Computed values

We ran r2SCAN on 4H-SiC, doped with 10^18 cm⁻³ Al, grown at 1525 °C with anion share 1 (remark: an upper limit) and found that its log10 of the number of compensating elementary charges per cm³ is 12.
We ran r2SCAN on a crystal of BAs grown under hydrogen at 10^0 bar, anion share 1 and a temperature of 900 °C, with beryllium doping of 10^18.75 per cm³ (remark: an upper limit) and found that its log10 of the number of compensating elementary charges per cm³ is 12.